Computed values

Calculations on Ba3InSe4Br (No. 69) with HSE yield a lattice constant a of 12.37 Å, a lattice constant b of 12.37 Å and a lattice constant c of 15.04 Å.

Calculations on Sc2Ni3IrSi4 (No. 115) with r²SCAN yield a shear modulus of 77.7 GPa, a Young's modulus of 203 GPa, a Poisson ratio of 0.31, a density of 6.76 g/cm³, a hydrostatic bulk modulus of 174 GPa and a universal anisotropy index of 0.22.

Calculations on Rb2WBr2F4 (I4/mmm) with r²SCAN+U+rVV10 yield a hole mass (in the ab plane) of 18 m_e and a hole mass (along c) of 6.5 m_e.

With r²SCAN, we obtain for CuCd2(PO4)2 (No. 2) (at 600 K) a frequency below which heat is carried (50%) of 48 cm-1 and a frequency below which heat is carried (90%) of 189 cm-1.